DFT results

We ran MACE-MPA-0 (machine-learned potential) on ZrHfSr2O6 (Fm-3m) and found that its unit-cell volume is 579.4 Å³ and its number of atoms in the cell is 40.